{"compound": "LiCaYBr6", "space_group": "P-31c, No. 163", "system": "Br interstitial (Br_i)", "method": "r²SCAN+rVV10 with HSE06 band edges", "number of unpaired spins in charge state +1": 0.00, "number of unpaired spins in charge state 0": 1, "number of unpaired spins in charge state -1": 0.00}
{"compound": "RbGeVSe3", "space_group": "P21/m, No. 11", "method": "r²SCAN with spin–orbit coupling", "μ_orb of V (spins ∥ b) [Bohr magnetons]": -0.018}
{"compound": "zirconium dioxide", "space_group": "Pnma, No. 62", "system": "T = 600 K", "method": "r2SCAN", "a-axis κph within one 100 nm crystallite [W m⁻¹ K⁻¹]": 4.2, "b-axis lattice thermal conductivity of a single 100 nm grain [W m⁻¹ K⁻¹]": 6.3, "intragrain lattice thermal conductivity along c for a grain size of 100 nm [W m⁻¹ K⁻¹]": 5.6}
{"compound": "Sr4Sn4O11", "space_group": "Pm, No. 6", "system": "mobile electrons", "method": "HSE06 with spin–orbit coupling", "thermopower at 600 K for a doping level of 1e+18 cm⁻³ [μV K⁻¹]": -449, "thermopower at 600 K for a doping level of 1e+19 cm⁻³ [μV K⁻¹]": -260, "thermopower at 600 K for a doping level of 1e+20 cm⁻³ [μV K⁻¹]": -98}
{"compound": "Pd3Te", "space_group": "I-4, No. 82", "method": "r2SCAN", "elastic constant C16 [GPa]": 1.6}
{"compound": "LaPd4Sb", "space_group": "Cmmm, No. 65", "method": "r2SCAN", "Fermi-level density of states g(EF) in the presence of SOC [per eV per atom]": 0.45}
{"compound": "C4H6Mn2O6", "space_group": "P21/c, No. 14", "method": "r²SCAN+U+rVV10", "n-type DOS effective mass [mₑ]": 2.7, "electron effective density of states (Nc) at 300 K [cm⁻³]": 1.1e+20, "energy separation to the next conduction band of the same spin [eV]": 0.13, "effective mass (holes) [mₑ]": 7.2, "density of states effective mass of holes [mₑ]": 7.1, "effective valence band density of states (300 K) [cm⁻³]": 4.8e+20}
{"compound": "Ba3P6O6N8", "space_group": "P-3, No. 147", "system": "Si atom occupying a N lattice site (Si_N), 6g site at (0.02, 0.33, 0.4)", "method": "HSE06", "(2+/3+) thermodynamic transition level above the valence band edge [eV]": 0.82, "(2+/3+) thermodynamic transition level below the conduction band edge [eV]": 5.20, "(+/2+) thermodynamic transition level above the valence band edge [eV]": 1.25, "(+/2+) thermodynamic transition level below the conduction band edge [eV]": 4.78, "(0/+) thermodynamic transition level above the valence band edge [eV]": 2.19, "donor ionization energy (0/+) [eV]": 3.83}